[r2SCAN] BaAgZn2 (space group Cmcm): mean Ba Bader volume = 30.2 Å³, mean Ag Bader volume = 23.6 Å³, mean Zn Bader volume = 23.3 Å³
[r2SCAN] Pb2P2O7 (space group P-1, #2): mean Pb Bader volume = 21.4 Å³, mean P Bader volume = 2.9 Å³, mean O Bader volume = 15.3 Å³
[r2SCAN] Au6Zn2Ga (space group C2/m, #12): mean Au Bader volume = 19.2 Å³, mean Zn Bader volume = 11.6 Å³, mean Ga Bader volume = 12.3 Å³
[r2SCAN] Zr3CuAu2Al3 (space group P-62m, #189): mean Zr Bader volume = 14.7 Å³, mean Cu Bader volume = 23.8 Å³, mean Au Bader volume = 29.9 Å³, mean Al Bader volume = 11.2 Å³
[r2SCAN] YCoRu (space group Imma): mean Y Bader volume = 14.5 Å³, mean Co Bader volume = 15.4 Å³, mean Ru Bader volume = 20.4 Å³
[r2SCAN] Ag2Mg2AsO6 (space group C2/m, #12): mean Ag Bader volume = 18.8 Å³, mean Mg Bader volume = 4.6 Å³, mean As Bader volume = 5.9 Å³, mean O Bader volume = 13.4 Å³
[r2SCAN] Zr8C3ON3 (space group R-3m, #166): mean Zr Bader volume = 13.2 Å³, mean C Bader volume = 14.6 Å³, mean O Bader volume = 10.9 Å³, mean N Bader volume = 13.1 Å³
[r2SCAN] V12IrGa3 (space group Pmmm, #47): mean V Bader volume = 11.8 Å³, mean Ir Bader volume = 22.3 Å³, mean Ga Bader volume = 17.2 Å³